DFT results

At the r2SCAN+rVV10 level, AcCuO₂ [R-3m] shows a net magnetic moment per formula unit of 0.00 μB.
According to PBE, BaMnSn₂ [I4/mmm] has a total spin moment of 0.00 μB per formula unit.
According to r2SCAN, Sc3As2S [P63/mmc] has a total spin moment per formula unit of 0.00 μB.
According to r2SCAN, O₃₂Sr₂Th₅V₈ [P-4] has a magnetic moment of 0.00 μB/formula unit.
According to r2SCAN, CoHf₃Os₃Si₂ [P-62m] has a net moment per formula unit of 0.00 μB.
At the r2SCAN level, Ba3CuOs2O9 [C2/m] shows a net magnetic moment per formula unit of 0.00 μB.
At the r2SCAN+rVV10 level, WP2Se7 [R-3m] shows a magnetic moment of 0.00 μB per formula unit.
According to r2SCAN, Fe₂RuZr₃ [P4/mmm] (remark: another spin order may be lower) has a net magnetic moment per formula unit of 1.57 μB.
At the PBE level, Cl₃CsNb [P6₃/mmc] shows a net moment of 0.00 μB/formula unit.
At the r2SCAN+rVV10 level, PbAu7TcSb7F48 [P1] (remark: the magnetic order is undecided) shows a net magnetic moment per formula unit of 3.00 μB.
At the r2SCAN level, Cu2Mn8Se9 [Cm] shows a magnetic moment of 0.00 μB/formula unit.
At the r2SCAN level, GaNi₆Te₂ [I4mm] shows a net magnetic moment of 0.00 μB/formula unit.
At the r2SCAN+rVV10 level, Br₆CuTcTl [P312] shows a total spin moment per formula unit of 0.00 μB.
According to r2SCAN+U, CaF₆W [R-3] (remark: the magnetic order is undecided) has a net moment of 2.0 μB/formula unit.
At the r2SCAN+rVV10 level, Ba3Mn2S6 [I4/mmm] shows a total spin moment of 0.00 μB/formula unit.
At the r2SCAN level, BiPd2O4 [P-1] shows a magnetic moment per formula unit of 0.00 μB.
According to HSE06, Ti2Ag5Au [Cmmm] (remark: another spin order may be lower) has a total magnetic moment of 3.20 μB/formula unit.
According to vdW-DF2, pyrite-type MnTe₂ (remark: in its own antiferromagnetic order) has a total spin moment of 0.00 μB per formula unit.
At the r2SCAN level, IK₅Sb₂ [I4/mcm] shows a total spin moment per formula unit of 0.00 μB.
At the r2SCAN level, KNiVF6 [Imma] shows a magnetic moment of 0.00 μB/formula unit.
According to PBE, Be₅H₁₂Li₂ [C2] has a magnetic moment of 0.00 μB/formula unit.
According to r2SCAN, Bi₂Pd₃ [Ibam] has a total spin moment of 0.00 μB per formula unit.
According to r2SCAN+U+rVV10, Ca₂CuI₂O₂ [P4/mcc] has a net moment of 0.00 μB/formula unit.
According to r2SCAN+U+rVV10, Br₃ClMnTl₂ [Immm] has a net moment of 0.00 μB per formula unit.